| compound | symmetry | case | theory | remark | result |
|---|---|---|---|---|---|
| K3Mg20In14 | Pm-3m | - | DFT-r2SCAN | - | elastic modulus c11 75.2 GPa; elastic modulus c12 23.9 GPa; elastic modulus c44 27.4 GPa |
| Cd3Zn5S4Te4 | P3m1 | Sb substituting for Te (site 4 of 4), 1 in 12 | DFT-r2SCAN | - | lattice parameter a 4.155 Å; lattice parameter c 27.92 Å; average nearest-neighbor distance at the 4-coordinate dopant site 2.676 Å; change in cell volume per atom -0.344 % |
| pyrite-type RuSe2(100) with a cubic Si(100) overlayer | - | - | r2SCAN+rVV10 with HSE06 band edges | - | valence band offset ΔEv (positive if lower in the substrate) 1.05 eV; conduction band offset ΔEc (positive if lower in the substrate) 0.94 eV |
| LaSc2Cu | P4mm | - | DFT-HSE06 | without LO-TO splitting | highest-frequency Γ mode without LO–TO splitting 197 cm⁻¹ |
| Fe2RhO6 | P4_2/mnm | - | r2SCAN+U | - | total magnetic moment per atom 0.78 μB per atom |
| ZrNb9 | P4/m | (210) surface | DFT-r2SCAN | - | E_surf 2.15 J/m^2 |
| Sc2Al | I4/mmm | - | revTPSS | - | enthalpy of formation -0.31 eV per atom |
| (C8H12N2)(C2H2O4) | P-1 | - | r2SCAN+rVV10 shifted to the HSE06 gap | - | direct optical absorption onset E_onset at 1 μm⁻¹ 4.28 eV; computed energy difference ΔE (absorption onset minus band gap) 0.00 eV; direct optical absorption onset E_onset at 10 μm⁻¹ 4.49 eV; 589 nm absorption coefficient due to k-conserving transitions 0.00 per μm; ideal solar cell efficiency for a 0.5 μm thick absorber with direct absorption only 0.0 % |